Computed values

r²SCAN predicts that tetragonal Sr2Ag4Zn3Sn (space group P-4m2) has a density of states at the Fermi energy including spin-orbit interaction of 0.43 per eV per atom. r²SCAN predicts that Ti7WN8 (space group Fm-3m) has a density of states at the Fermi energy including spin-orbit interaction of 0.41 per eV per atom and a cohesive energy per atom with spin-orbit coupling (SOC) of 6.61 eV/atom. r²SCAN predicts that tetragonal ordered W0.75Mo0.25 (space group P4/mmm) has a density of states at the Fermi energy including spin-orbit interaction of 0.44 per eV per atom.